Calculated properties

## rhombohedral Ra3CoO5 (space group R3c, rhombohedral)
r2SCAN+U results
volume of the conventional unit cell (hexagonal axes, Z = 6): 1049 Å³
volume per atom: 19.43 Å³

## trigonal TlCdCrCl6 (space group P312, trigonal)
LDA results
cell volume V: 229.1 Å³
number of atoms in the cell: 9
volume per atom: 25.45 Å³

## triclinic Li5Si2B12 (space group P-1, triclinic)
r2SCAN results
volume of the conventional unit cell: 393.3 Å³
number of atoms in the cell: 38

## rhombohedral WSiC2 (space group R3m, rhombohedral)
PBEsol results
volume of the conventional unit cell (hexagonal axes): 138.1 Å³
number of formula units Z: 3
volume per atom: 11.51 Å³

## Ag2Cu2Sn (space group I4mm)
HISS results
volume of the unit cell (Z = 2): 168.1 Å³
volume per atom: 16.81 Å³

## triclinic Ni10SiGe (space group P-1, triclinic)
r2SCAN results
remark: doubtful
cell volume V: 127.9 Å³
number of formula units Z: 1
volume per atom: 10.66 Å³

## orthorhombic Ag2SbGaSe4 (space group Ama2, orthorhombic)
SevenNet-l3i5 (machine-learned potential) results
unit cell volume: 919.2 Å³
number of formula units Z: 4

## HfSiO4 (space group I41/amd)
CHGNet 0.3.0 (machine-learned potential) results
volume of the conventional unit cell (Z = 4): 263.7 Å³

## BeGa2O4 (space group P21/m)
r2SCAN results
unit-cell volume: 157.2 Å³
number of atoms in the cell: 14

## cubic ScB12
PBEsol+D3(BJ)-ATM results
unit cell volume (52 atoms): 395.1 Å³
volume per atom: 7.598 Å³

## CuMoF6 (space group P63/mmc)
r2SCAN results
unit cell volume (16 atoms): 227.8 Å³
volume per atom: 14.24 Å³

## Ca3P2O8 (space group R-3m)
MACE-MPA-0 (machine-learned potential) results
unit cell volume (hexagonal axes): 463.2 Å³
number of formula units Z: 3

## CH4N2S (space group P21/c)
HSE06+D3 results
conventional cell volume (Z = 4): 380.6 Å³
volume per atom: 11.89 Å³

## orthorhombic LaPt (space group Cmcm, orthorhombic)
HSE06 results
unit cell volume: 202.3 Å³
number of formula units Z: 4

## cubic PtAu (space group Pm-3m, cubic)
r2SCAN results
conventional cell volume (2 atoms): 32.88 Å³
volume per atom: 16.44 Å³

## Mg2Bi2O7 (space group C2/m)
PBEsol results
unit cell volume: 326.1 Å³
number of atoms in the cell: 22

## rhombohedral Al2PAs (space group R3m, rhombohedral)
GFN1-xTB (tight binding) results
conventional cell volume (hexagonal axes): 257.2 Å³
number of formula units Z: 3

## rhombohedral YCd (space group R-3m, rhombohedral)
PET-MAD-S 1.6 (machine-learned potential) results
cell volume V (hexagonal axes, Z = 3): 156.6 Å³

## SrAu2SnSe4 (space group I222)
rev-vdW-DF2 results
conventional cell volume: 446.2 Å³
number of formula units Z: 2

## hexagonal ZrCoSi (space group P63mc, hexagonal)
PET-OMat-S (machine-learned potential) results
unit cell volume (Z = 2): 91.36 Å³

## tetragonal ScZr2Bi (space group I-4, tetragonal)
r2SCAN results
unit cell volume: 779.2 Å³
number of formula units Z: 8

## orthorhombic KTl2Br3 (space group Immm, orthorhombic)
vdW-DF3-opt1 results
unit cell volume: 420.3 Å³
number of formula units Z: 2
volume per atom: 35.03 Å³

## hexagonal Zr3CuAu3Pb2 (space group P-62m, hexagonal)
SevenNet-l3i5 (machine-learned potential) results
remark: doubtful: it relaxed to a cell whose proportions differ from the given one's by over 8%
volume of the unit cell: 187.4 Å³
number of formula units Z: 1

## tetragonal LiLaSn2O6 (space group I-42m, tetragonal)
PBEsol results
unit cell volume: 252.6 Å³
number of atoms in the cell: 20